Computed values

Crystal & Symmetry & Case & Method & Result \\
\hline
intermetallic LaHfPt$_2$Al & I$\bar{4}$m2 & - & DFT-r2SCAN & lanthanum 5d density of states at the Fermi energy per eV per lanthanum atom 0.87; lanthanum 4f density of states at the Fermi energy per eV per lanthanum atom 0.12; hafnium 5d density of states at the Fermi energy per eV per hafnium atom 1.09; platinum 5d density of states at the Fermi energy per eV per platinum atom 0.28; aluminum 3p density of states at the Fermi energy per eV per aluminum atom 0.55 \\
Zn2InAsO6 & C2/c & holes & r2SCAN + spin-orbit coupling & peak thermoelectric power factor per relaxation time at 300 K 18 ×10¹⁰ W/(m K² s); peak thermoelectric power factor per relaxation time at 600 K 25 ×10¹⁰ W/(m K² s); peak thermoelectric power factor per relaxation time at 900 K 26 ×10¹⁰ W/(m K² s) \\
NbSiO$_4$ & I4$_1$/amd & - & DFT-r2SCAN & Δa/a (%) per 1% ΔV/V 0.42; percentage change in lattice constant c for a volume change of 1% 0.16 \\
intermetallic Ni$_3$Au$_4$ & I4/mmm & - & OFR2 & magnetization M 0.2 μB/atom \\